Calculated properties

Q: What does r2SCAN give for AcFeCoB2 in I-4m2?
A: The unit cell volume is 142.9 Å³ and the number of formula units Z is 2.

Task: estimate the PBEsol result for VWMoMn in P42/mmc.
Answer: conventional cell volume (8 atoms) 108.8 Å³ and volume per atom 13.61 Å³